DFT results

In2ZnRh3 [P4/mmm, No. 123] | r²SCAN | volume-normalised absorption cross-section of a small spherical particle in water over 400–700 nm 18 μm²/μm³ | volume-normalised absorption cross-section of a small spherical particle in water over 700–1350 nm 6.0 μm²/μm³
Hf2Se3Te [Cm], at 4 GPa | r²SCAN+D3(BJ) | volume 24.3 Å3/atom
SrFeO4 [I41/a] | r²SCAN | volume 13.7 Å3/atom
Pd2InGa [P21] | r²SCAN | bulk resistivity times mean free path along the axis where the product is largest 16.6 ×10⁻¹⁶ Ω m²
Ge(001) contacted by LaRh3 | r²SCAN with HSE06 band edges (remark: this method failed its lab check) | electron injection barrier 0.54 eV
ZnMg3Se2Te2 [R3m, No. 160] | PET-OMat-S+D3(BJ) (machine-learned potential) | lowest q = 0 optical phonon frequency ν_opt (minus sign if imaginary) 29.33 cm-1
MgZnSe2 [R3m], +1.5% biaxial strain in the (0001) plane | r²SCAN | volume 24.9 Å3/atom
MoTaKO6 [P3, No. 143] | r²SCAN | D_calc 4.88 g/cm^3 | energy above the lowest-energy combination of other phases 70 meV atom⁻¹ | E_coh per atom 6.01 eV per atom
NdBi2O4Cl [P4/mmm] | sX-LDA | magnetization M 0.38 Bohr magnetons per atom
SrLaGaO4 (strontium lanthanum gallate) [I4mm, No. 107], vacant strontium site | r²SCAN with HSE06 band edges (remark: further charges may be stable) | emission bandwidth at 300 K for electron capture by a center of charge -1 0.67 eV
GaIrRhY2 [Imm2, No. 44] | r²SCAN | zz component of the Y electric-field-gradient tensor in its principal axis system -6.37 ×10²¹ V/m² | η_Q(Y) 0.48 | zz component of the Rh electric-field-gradient tensor in its principal axis system -16.3 ×10²¹ V/m² | η_Q(Rh) 0.82 | zz component of the Ga electric-field-gradient tensor in its principal axis system 12.6 ×10²¹ V/m² | η_Q(Ga) 0.58
AlTa4C3 [P63/mmc, No. 194] | r²SCAN | enthalpy of formation -0.59 eV per atom
HgY [Pm-3m, No. 221] | r²SCAN | wavelength of the dip in reflectivity 670 nm | reflectivity at the dip 48 %
Mg2InSbN4 [Pmn21], N vacancy, site 4b at 0.24 0.83 0.12, in equilibrium with the phases into which the crystal would decompose | r²SCAN with HSE06 band edges (remark: further charges may be stable) | defect formation enthalpy with the Fermi energy at midgap 0.67 eV
MoSTe [F-43m, No. 216] | GGA-PBEsol | lowest q = 0 optical phonon frequency ν_opt (minus sign if imaginary) 84.48 cm-1
Sc5Sb4Te [I4/m] | PBEsol + SOC | Tc with μ* = 0.10 0.00 K | Tc with μ* = 0.16 0.00 K
alpha-dibismuth trimolybdenum dodecaoxide, molybdenum on the bismuth site, site 4e at 0.09 0.13 0.42, in the growth that favours it most | r²SCAN with HSE06 band edges (remark: further charges may be stable) | E_f(q = +3, E_F = E_VBM) -3.74 eV | E_f(q = +2, E_F = E_VBM) -1.76 eV | E_f(q = +1, E_F = E_VBM) 0.49 eV | E_f(q = 0, E_F = E_VBM) 3.27 eV | E_f(q = -1, E_F = E_VBM) 6.03 eV | E_f(q = -2, E_F = E_VBM) 9.50 eV
Cs4Br2IClF4 [Amm2, No. 38] | GGA-PBEsol | ε_∞ (isotropic average) 2.943 | directionally averaged long-wavelength refractive index 1.716
C6H4ClN3O4 [P21] | r²SCAN+rVV10 shifted to the HSE06 gap | real part of the refractive index for E ∥ b at 589 nm 1.73 | refractive index at 589 nm at 22° to the c axis 2.22 | refractive index at 589 nm for light polarized at 26° to a 2.39
Ta2InBiO8 [P-1, No. 2] | r²SCAN | effective hole mass 15° away from the [1−11] direction 4.1 m_e | effective hole mass 19° away from the [10−1] direction 5.1 m_e | effective hole mass 25° away from the [111] direction 20 m_e
BiYO2I2 [P4mm, No. 99], freestanding sheet, 2 layers | rVV10 | energy of cleavage 0.35 J/m²
β-TeO2 [Pbca] | r²SCAN and r²SCAN+rVV10 | highest LO frequency of the IR-active modes 720 cm-1
W2V3 [C2/m, No. 12] | r²SCAN | ε_2^inter(0.5 eV) 81 | ε_2^inter(0.75 eV) 36 | ε_2^inter(1 eV) 25 | ε_2^inter(1.25 eV) 24 | ε_2^inter(1.5 eV) 26 | ε_2^inter(2 eV) 24
AgRbCs2Cl4 [Cmcm, No. 63] | r²SCAN+rVV10 | Cs 5p orbital occupancy per atom 6.0 | cesium 5p band centre (filled states only, valence band top at zero) -6.49 eV | Rb 4p orbital occupancy per atom 6.0 | rubidium 4p band centre (filled states only, valence band top at zero) -9.32 eV | Ag 4d orbital occupancy per atom 9.9 | silver 4d band centre (filled states only, valence band top at zero) -1.59 eV